Task: estimate the r2SCAN result for Sr3MgGa in No. 63.
Answer: plasma frequency 2.24 eV, rms Fermi velocity 3.15 ×10⁵ m/s, resistivity times mean free path 35.1 ×10⁻¹⁶ Ω m², lowest plasma frequency 2.18 eV, highest plasma frequency 2.32 eV and resistivity times mean free path along best axis 34.4 ×10⁻¹⁶ Ω m²

Task: estimate the HSE06 result for MgZrV2O6 in No. 1.
Answer: sizes of the largest moments within atomic spheres (V) 1.52 μB

Experiment gives ScSi (Cmcm) a density of 3.363 g/cm³ (X-ray).
Task: estimate the r2SCAN result for CrB-type scandium monosilicide.
Answer: shear modulus 76.0 GPa, Young's modulus 184 GPa, Poisson ratio 0.21, density 3.35 g/cm³, hydrostatic bulk modulus 107 GPa and universal anisotropy index 0.55

Q: What does r2SCAN give for Zr2MoPd in No. 225?
A: The volume is 18.3 Å³ per atom.

Q: What does r2SCAN give for LiGa2NbO6 in No. 15?
A: The energy above hull is 48 meV/atom, the cohesive energy is 5.48 eV/atom and the density is 4.93 g/cm³.

Q: What does r2SCAN give for KTlBi in No. 12?
A: The volume is 36.9 Å³ per atom.

Q: What does r²SCAN with HSE06 band edges give for Pd vacancy in HoPdBi in F-43m (in the growth that favours it most)?
A: The formation energy with Fermi level in mid gap is 0.48 eV.

Task: estimate the r2SCAN result for RhPtZnIn in No. 47.
Answer: energy of formation -0.54 eV per atom

Task: estimate the r²SCAN shifted to the HSE06 gap result for ErWB4 in Pbam (remark: 4f levels left out).
Answer: theoretical onset above band gap 0.19 eV, onset of direct absorption at 10 per μm 0.96 eV, direct absorption at 589 nm 56 per μm and efficiency of an ideal solar cell 0.5 μm thick by direct absorption 9.8 %

Q: What does r2SCAN give for the (001) surface of In31Bi29O in No. 8?
A: The adsorption energy of whole H2O in r2SCAN is -0.38 eV.

Q: What does r²SCAN+rVV10 give for USe2Cl in No. 63?
A: The volume is 25.4 Å³ per atom.

Task: estimate the r²SCAN+rVV10+SOC result for NaYIn2Br6 in No. 146.
Answer: volume 33.2 Å³ per atom

Task: estimate the r²SCAN+rVV10 result for Ba3Ge2Sb2 in No. 71.
Answer: field gradient Vzz (Ge) -15.7 ×10²¹ V/m², field gradient's asymmetry (Ge) 0.71, quadrupole coupling size (Ge) 74.2 MHz, highest NQR line (Ge) 11.8 MHz, field gradient Vzz (Sb) 22.1 ×10²¹ V/m² and field gradient's asymmetry (Sb) 0.62

Q: What does r2SCAN give for Li2Ca3N6 in Pmma?
A: The theoretical band gap is 0.00 eV.

Q: What does r2SCAN give for SrCuSn4 in No. 11 (remark: metallic, and in good metals electrons carry most of the heat)?
A: The bulk over shear modulus is 2.56, the longitudinal sound speed is 3.37 km/s, the transverse sound speed is 1.71 km/s, the mean sound speed is 1.91 km/s, the Debye temperature is 192 K and the minimum lattice thermal conductivity is 0.43 W/(m K).

Task: estimate the r²SCAN with HSE06 band edges result for the c-BN (110)–ScGe interface (remark: this method failed its lab check).
Answer: electron barrier 2.70 eV and hole barrier 3.08 eV